We ran LDA on Cu2VTeS3 (Cm) (+1.5% biaxial strain in the (001) plane, other dimensions held) and found that its density of electronic states g(E) within roughly 0.2 eV on either side of the Fermi level is 0.557 states/eV per atom. When Ru (Im-3m) is calculated with PBEsol, the density of electronic states g(E) within roughly 0.2 eV on either side of the Fermi level is 1.898 states/eV per atom, the average band velocity magnitude at E_F is 3.784 10⁵ m/s and the energy relative to the face-centred cubic (fcc) structure is 547.4 meV/atom. We ran mBEEF on RuTi2O6 (P312) (+0.75% biaxial strain in the (0001) plane) and found that its density of electronic states g(E) within roughly 0.2 eV on either side of the Fermi level is 0.307 states/eV per atom, its spin polarization near the Fermi level is -99.47 % and its largest local spin magnetic moment μ_spin is 1.370 μ_B. We ran MS-B86bl on cubic ZrIrZnIn (No. 216) and found that its density of electronic states g(E) within roughly 0.2 eV on either side of the Fermi level is 0.210 states/eV per atom and its average band velocity magnitude at E_F is 2.722 10⁵ m/s. We ran r2SCAN+SOC on Ba2MgIn3 (Cm) and found that its density of electronic states g(E) within roughly 0.2 eV on either side of the Fermi level is 0.482 states/eV per atom. When monoclinic Pt6CdAg3 (No. 6) (biaxial ε_∥ = +1.5%, (010) plane) is calculated with mBEEF, the density of electronic states g(E) within roughly 0.2 eV on either side of the Fermi level is 0.606 states/eV per atom. We ran HISS on Hf4PtPd (P4/mmm) and found that its density of electronic states g(E) within roughly 0.2 eV on either side of the Fermi level is 0.444 states/eV per atom. When Ti4AlC2O (P-6m2) (on the lattice of Ti4GaC2O) is calculated with HSE06, the density of electronic states g(E) within roughly 0.2 eV on either side of the Fermi level is 0.264 states/eV per atom, the isotropic shear modulus μ (Hill approximation) is 150.4 GPa, the polycrystalline Young's modulus (Hill) is 358.4 GPa, the elastic constant C11 is 410.6 GPa, the elastic constant C12 is 79.65 GPa and the elastic constant C13 is 92.32 GPa. When rhombohedral Fe3C (No. 167) (parallel spin configuration) is calculated with r2SCAN, the density of electronic states g(E) within roughly 0.2 eV on either side of the Fermi level is 0.501 states/eV per atom, the spin polarization near the Fermi level is -51.81 % and the largest local spin magnetic moment μ_spin is 2.461 μ_B. We ran HSE06 on WMo3 (Immm) (on the lattice of TiMo3) and found that its density of electronic states g(E) within roughly 0.2 eV on either side of the Fermi level is 0.417 states/eV per atom and its average band velocity magnitude at E_F is 8.300 10⁵ m/s. When tetragonal HfTiZr4Si4 (No. 83) is calculated with r2SCAN+SOC, the density of electronic states g(E) within roughly 0.2 eV on either side of the Fermi level is 0.820 states/eV per atom. We ran HSE06 on β1-Cu3Al (No. 225) (+1% strain along the [111] axis, no transverse cell relaxation) and found that its density of electronic states g(E) within roughly 0.2 eV on either side of the Fermi level is 0.212 states/eV per atom and its average band velocity magnitude at E_F is 14.87 10⁵ m/s. We ran r2SCAN on rhombohedral MoAg (No. 166) and found that its density of electronic states g(E) within roughly 0.2 eV on either side of the Fermi level is 0.717 states/eV per atom, its average band velocity magnitude at E_F is 6.327 10⁵ m/s and its energy relative to the Pmma phase is 22.01 meV/atom. When orthorhombic WMoRhCu (No. 47) is calculated with GAM, the density of electronic states g(E) within roughly 0.2 eV on either side of the Fermi level is 1.027 states/eV per atom, the average band velocity magnitude at E_F is 3.267 10⁵ m/s, the Drude plasma energy ħω_p averaged over directions is 5.585 eV and the direction-averaged resistivity scaling figure of merit (ρ_0λ) is 6.895 10⁻¹⁶ Ω m². When the (10-10) surface of Zr2CoGa3 (P63/mmc) (9.0 Å film) is calculated with PBEsol, the density of electronic states g(E) within roughly 0.2 eV on either side of the Fermi level is 0.904 states/eV per atom. When orthorhombic Cu4Al (No. 65) is calculated with HSE06, the density of electronic states g(E) within roughly 0.2 eV on either side of the Fermi level is 0.253 states/eV per atom. When cubic NbVMo2 (No. 216) is calculated with HSE06, the density of electronic states g(E) within roughly 0.2 eV on either side of the Fermi level is 0.654 states/eV per atom, the average band velocity magnitude at E_F is 7.014 10⁵ m/s, the isotropic shear modulus μ (Hill approximation) is 45.85 GPa, the polycrystalline Young's modulus (Hill) is 129.4 GPa, the elastic constant C11 is 399.8 GPa and the elastic constant C12 is 165.0 GPa. We ran TM on rhombohedral Ta2GaC (No. 166) and found that its density of electronic states g(E) within roughly 0.2 eV on either side of the Fermi level is 0.474 states/eV per atom and its average band velocity magnitude at E_F is 5.024 10⁵ m/s. When tetragonal Hf2Ir (No. 140) is calculated with LDA, the density of electronic states g(E) within roughly 0.2 eV on either side of the Fermi level is 0.912 states/eV per atom. When Nb2TaSiGe5 (C2) (+1.2% biaxial strain in the (001) plane) is calculated with r2SCAN, the density of electronic states g(E) within roughly 0.2 eV on either side of the Fermi level is 0.355 states/eV per atom, the strain energy E_s is 4.886 meV/atom and the ⟨σ_∥⟩ (tension positive) is 4.029 GPa. We ran MS-B86bl on orthorhombic PtSi4 (No. 68) and found that its density of electronic states g(E) within roughly 0.2 eV on either side of the Fermi level is 0.090 states/eV per atom. We ran r2SCAN on SrAuZnSi2 (I-4m2) and found that its density of electronic states g(E) within roughly 0.2 eV on either side of the Fermi level is 0.220 states/eV per atom, its Drude plasma energy ħω_p averaged over directions is 4.981 eV, its ω_p (basal plane) is 5.260 eV, its c-axis Drude plasma frequency is 4.368 eV, its direction-averaged resistivity scaling figure of merit (ρ_0λ) is 18.42 10⁻¹⁶ Ω m² and its ab-plane ρ × λ is 17.27 10⁻¹⁶ Ω m². We ran SOGGA on a nanosheet of Mn2SSe2 (bilayer, one layer rotated by 180°, Se directly above S) and found that its density of electronic states g(E) within roughly 0.2 eV on either side of the Fermi level is 0.445 states/eV per atom, its spin polarization near the Fermi level is 28.82 % and its largest local spin magnetic moment μ_spin is 3.743 μ_B. When BaZnBi2 (I4/mmm) is calculated with LDA, the density of electronic states g(E) within roughly 0.2 eV on either side of the Fermi level is 0.149 states/eV per atom.